La6SeBr8 in R-3 by r2SCAN+rVV10 -> E_above_hull 53 meV/atom, cohesive energy (E_coh) 4.59 eV/atom, DOS at EF 0.54 per eV per atom, unenhanced Sommerfeld coefficient γ 19.1 mJ/(mol K²), volumetric mass density 5.44 g/cm3
Pr1 Pt1 in No. 63 by r²SCAN (remark: 4f levels left out) -> E_above_hull 5 meV/atom, DOS at EF 0.64 per eV per atom, unenhanced Sommerfeld coefficient γ 3.04 mJ/(mol K²), volumetric mass density 11.31 g/cm3, spin-orbit-corrected formation energy per atom -1.188 eV/atom [measured: formation enthalpy = -206.9 kJ/mol (298 K, high temperature calorimetry)]
Fe2 Ir1 Ru1 Si4 Sr2 in No. 21 by PBEsol+DMFT -> coefficient of the T-linear term in the electronic heat capacity 38.16 mJ/(mol K²)
Br1 Lu1 S1 in No. 59 by r2SCAN+rVV10 -> Cv (T = 50 K) 28.2 J/(mol K), Cv (T = 100 K) 49.8 J/(mol K), Cv (T = 200 K) 66.0 J/(mol K), Cv (T = 298 K) 70.5 J/(mol K), Cv (T = 600 K) 73.8 J/(mol K), Cv (T = 1000 K) 74.4 J/(mol K)
orthorhombic antiperovskite Ca₃AsN by a learned potential, harmonic, at constant volume, without any electrons' part, on a structure that the potential relaxed and DFT didn't -> harmonic heat capacity at 298 K by a learned potential 111.5 J/(mol K)
Co1 Ni1 Te4 in No. 12 by r2SCAN+rVV10 -> E_above_hull 1 meV/atom, cohesive energy (E_coh) 3.54 eV/atom, DOS at EF 0.36 per eV per atom, unenhanced Sommerfeld coefficient γ 5.04 mJ/(mol K²), volumetric mass density 7.67 g/cm3, spin-orbit-corrected formation energy per atom -0.220 eV/atom
Cu1 In3 in No. 11 by r²SCAN -> E_above_hull 75 meV/atom, cohesive energy (E_coh) 2.76 eV/atom, DOS at EF 0.39 per eV per atom, unenhanced Sommerfeld coefficient γ 3.64 mJ/(mol K²), volumetric mass density 7.86 g/cm3
Cu1 Ga1 Mn1 Pt1 in No. 216 by r²SCAN -> E_above_hull 54 meV/atom, cohesive energy (E_coh) 4.35 eV/atom, DOS at EF 0.36 per eV per atom, unenhanced Sommerfeld coefficient γ 3.44 mJ/(mol K²), volumetric mass density 11.38 g/cm3, spin-orbit-corrected formation energy per atom -0.426 eV/atom